{"formula": "BaSbO3", "sg": "R3", "xc": "HSE06", "unit cell volume (hexagonal axes) [Å³]": 513.7, "number of atoms in the cell": 30}
{"formula": "PdCrMo2N", "sg": "P4/mmm", "xc": "PBEsol", "unit cell volume (Z = 1) [Å³]": 62.89}
{"formula": "zinc blende manganese(II) telluride", "xc": "PET-OMat-S (machine-learned potential)", "unit cell volume [Å³]": 260.0, "number of atoms in the cell": 8}
{"formula": "SnAu2BaSe4", "sg": "I222", "xc": "r2SCAN+rVV10", "unit cell volume [Å³]": 460.6, "number of atoms in the cell": 16}
{"formula": "alpha-YDS", "sg": "P-1", "xc": "r2SCAN", "unit cell volume [Å³]": 525.7, "number of atoms in the cell": 44, "volume per atom [Å³]": 11.95}
{"formula": "Au2SrSiSe4", "sg": "I222", "xc": "r2SCAN", "unit cell volume [Å³]": 429.9, "number of atoms in the cell": 16, "volume per atom [Å³]": 26.87}
{"formula": "rock-salt ZrS", "sg": "Fm-3m", "xc": "PET-OMat-S (machine-learned potential)", "unit cell volume (8 atoms) [Å³]": 142.8}
{"formula": "Sn2GeSiAs4", "sg": "I-42m", "xc": "r2SCAN", "unit cell volume [Å³]": 409.5, "number of atoms in the cell": 16}
{"formula": "bismuth arsenide", "sg": "F-43m", "xc": "revPBE", "unit cell volume [Å³]": 308.4, "number of formula units Z": 4, "volume per atom [Å³]": 38.55}
{"formula": "FeB-type titanium monosilicide", "sg": "Pnma", "xc": "PBEsol", "unit cell volume (8 atoms) [Å³]": 116.0, "volume per atom [Å³]": 14.50}
{"formula": "Zr5Ca2N8", "sg": "C2/m", "xc": "r2SCAN", "unit cell volume (30 atoms) [Å³]": 402.3}
{"formula": "Ge2Si2BiAs5", "sg": "P-3m1", "xc": "r2SCAN+rVV10", "unit cell volume (20 atoms) [Å³]": 498.0, "volume per atom [Å³]": 24.90}
{"formula": "BiIn2Ni6Sb", "sg": "P-6m2", "xc": "MACE-MPA-0 (machine-learned potential)", "unit cell volume [Å³]": 163.2, "number of atoms in the cell": 10}
{"formula": "ordered Ge0.75Sn0.25", "sg": "P-6m2", "xc": "GFN1-xTB (tight binding)", "unit cell volume [Å³]": 210.8, "number of atoms in the cell": 8}
{"formula": "Cd5Se4S", "sg": "P3m1", "xc": "r2SCAN+rVV10", "unit cell volume [Å³]": 554.2, "number of formula units Z": 2}
{"formula": "WC-type molybdenum monophosphide", "xc": "HISS", "unit cell volume [Å³]": 27.80, "number of formula units Z": 1}
{"formula": "KFeTe2", "sg": "I-42d", "xc": "r2SCAN+rVV10", "unit cell volume [Å³]": 545.6, "number of formula units Z": 4, "volume per atom [Å³]": 34.10}
{"formula": "Al2Li2SeS3", "sg": "C2", "xc": "mBEEF", "unit cell volume (16 atoms) [Å³]": 326.2}
{"formula": "Fe3VSi2", "sg": "P-3m1", "xc": "r2SCAN", "unit cell volume (12 atoms) [Å³]": 129.0, "volume per atom [Å³]": 10.75}
{"formula": "YbPSe4", "sg": "P-1", "xc": "r2SCAN+rVV10", "unit cell volume [Å³]": 313.2, "number of formula units Z": 2}
{"formula": "SnBi2PbO6", "sg": "R32", "xc": "PBEsol", "unit cell volume (hexagonal axes, Z = 3) [Å³]": 497.5, "volume per atom [Å³]": 16.58}
{"formula": "perovskite CrMn2SbO6", "xc": "r2SCAN+U", "unit cell volume [Å³]": 212.8, "number of formula units Z": 2}
{"formula": "SnGa2ZnN4", "sg": "I-42m", "xc": "LDA", "unit cell volume (Z = 2) [Å³]": 194.4}
{"formula": "Sn2CdPb5Te8", "sg": "Cm", "xc": "PBEsol", "unit cell volume [Å³]": 1017, "number of atoms in the cell": 32}
{"formula": "caesium hexachloroplatinate", "sg": "Fm-3m", "xc": "TPSS", "unit cell volume [Å³]": 1213, "number of atoms in the cell": 36, "volume per atom [Å³]": 33.71}
{"formula": "NaK5Br6", "sg": "C2/m", "xc": "r2SCAN+rVV10", "unit cell volume (Z = 2) [Å³]": 800.9}
{"formula": "butter of antimony", "sg": "Ama2", "xc": "PBEsol+D3(BJ)", "unit cell volume [Å³]": 466.3, "number of atoms in the cell": 16}
{"formula": "2H-niobium(IV) telluride", "xc": "r2SCAN+D3(BJ)", "unit cell volume (6 atoms) [Å³]": 159.2}
{"formula": "Co3ScB", "sg": "Pm-3m", "xc": "PBEsol", "unit cell volume [Å³]": 55.26, "number of formula units Z": 1}
{"formula": "HfTh3O8", "sg": "P21/c", "xc": "r2SCAN", "unit cell volume (48 atoms) [Å³]": 678.7}
{"formula": "Ir10NbTa", "sg": "C2/m", "xc": "PBEsol", "unit cell volume [Å³]": 347.4, "number of formula units Z": 2}
{"formula": "C12H14N4O6Zn", "sg": "P-1", "xc": "r2SCAN+D3(BJ)", "unit cell volume (37 atoms) [Å³]": 345.0}